Simulation summary

| compound | space group | theory | result |
|---|---|---|---|
| Ti$_{2}$PdCu$_{2}$ | P4/nmm, #129 | DFT-r2SCAN | volume of the conventional unit cell (Z = 2) 141.8 Å³ |
| Ca$_{3}$Cu$_{4}$Zn$_{4}$ | Immm, #71 | DFT-r2SCAN | volume of the conventional unit cell (22 atoms) 404.1 Å³ |
| Hf$_{4}$Mo$_{2}$BN | P$\bar{3}$m1, #164 | DFT-PBE | volume of the conventional unit cell 128.4 Å³; number of atoms in the cell 8; volume per atom 16.05 Å³ |
| Sr2EuTaO6 | R-3 | DFT-r2SCAN | volume of the conventional unit cell (hexagonal axes, 30 atoms) 435.3 Å³ |
| GaHfN | P3m1 | DFT-r2SCAN | volume of the conventional unit cell 86.16 Å³; number of formula units Z 2 |
| Ir$_{7}$Zn | Fm$\bar{3}$m, #225 | PET-MAD-S 1.6 (machine-learned potential) | volume of the conventional unit cell 452.2 Å³; number of atoms in the cell 32; volume per atom 14.13 Å³ |
| FeNi$_{3}$ | P4/mmm, #123 | DFT-r2SCAN | volume of the conventional unit cell (Z = 1) 43.36 Å³ |
| AgCuF4 | C2/c | DFT-r2SCAN | volume of the conventional unit cell (Z = 4) 302.4 Å³; volume per atom 12.60 Å³ |
| Mn$_{3}$TeO$_{6}$ | R$\bar{3}$, #148 | r2SCAN+U | volume of the conventional unit cell (hexagonal axes, 60 atoms) 732.6 Å³; volume per atom 12.21 Å³ |
| Mn$_{2}$Al$_{9}$ | P2$_{1}$/c, #14 | DFT-r2SCAN | volume of the conventional unit cell (Z = 2) 325.8 Å³ |
| In$_{2}$PBi | I$\bar{4}$2d, #122 | DFT-r2SCAN | volume of the conventional unit cell (Z = 4) 502.6 Å³ |
| L12 LiAu$_{3}$ | - | DFT-r2SCAN | volume of the conventional unit cell 65.16 Å³; number of atoms in the cell 4; volume per atom 16.29 Å³ |